Calculated properties

Q: What does r2SCAN+rVV10 give for orthorhombic SrIn2O4(100) covered by orthorhombic NiSi(111), coincidence cell 2?
A: The shortest nearest-neighbor distance across the interface is 1.65 Å and the interfacial dipole is 0.842 eV.

Q: What does r2SCAN meta-GGA give for NaBrF2 (space group P63/mmc) (at 16 GPa) (remark: without LO-TO splitting)?
A: The highest optical phonon frequency at Γ is 616 cm-1.

Task: estimate the r2SCAN meta-GGA result for DyTiO3Cl (space group No. 12).
Answer: electron effective mass m* 6.00 m_e

Q: What does r2SCAN+rVV10 give for BaAg2SiSe2S2 (space group No. 5)?
A: The bulk elastic modulus is 47 GPa.

Task: estimate the DFT (PBEsol) result for FeIr3 (space group No. 194) (remark: not the ground state).
Answer: net magnetization 0.63 Bohr magnetons per atom

Q: What does r2SCAN+D4 give for Be2Zn2S3Se (space group No. 6) (remark: doubtful: it includes the strain energy of another functional's geometry)?
A: The formation energy is -1.05 eV atom⁻¹.

Q: What does r2SCAN meta-GGA give for Y5Fe (space group C2/m)?
A: The C44 is 30.7 GPa, the C55 is 24.9 GPa, the C66 is 24.9 GPa, the C15 is -3.0 GPa, the C25 is -4.7 GPa and the C35 is 9.4 GPa.

Task: estimate the r2SCAN meta-GGA result for Ba2Mn2As2O (space group No. 12) (remark: without LO-TO splitting).
Answer: highest optical phonon frequency at Γ 480 cm-1

Q: What does r2SCAN+rVV10 give for a-In–Ge–Sn–O (22.2 at.% In, 9.6 at.% Ge, 5.2 at.% Sn and 63 at.% O) (remark: a learned potential made the glass)?
A: The mass per unit volume is 6.310 g/cm³, the elastic modulus (E) is 109.078 GPa, the cation coordination number (mean) is 5.450, the mean bond length is 2.065 Å and the energy of formation is -1.787 eV atom⁻¹.

Q: What does r2SCAN + SOC give for conduction-band electrons in MgSiP2 (space group No. 33)?
A: The maximum S²σ/τ at 300 K is 27 ×10¹⁰ W/(m K² s), the maximum S²σ/τ at 600 K is 59 ×10¹⁰ W/(m K² s) and the maximum S²σ/τ at 900 K is 77 ×10¹⁰ W/(m K² s).

Q: What does HSE06 hybrid DFT give for Au2GaSb (space group No. 160)?
A: The electronic DOS in a window of about ±0.2 eV centered on the Fermi energy is 0.308 states/eV per atom and the average Fermi velocity is 11.34 10⁵ m/s.

Task: estimate the r2SCAN meta-GGA result for Ba2Mg5Zn12 (space group R-3m).
Answer: 5p orbital population per Ba atom (occupied states) 6.0, barycentre of the filled part of the Ba 5p band referenced to the Fermi energy -13.32 eV, 3d orbital population per Zn atom (occupied states) 10 and barycentre of the filled part of the Zn 3d band referenced to the Fermi energy -7.37 eV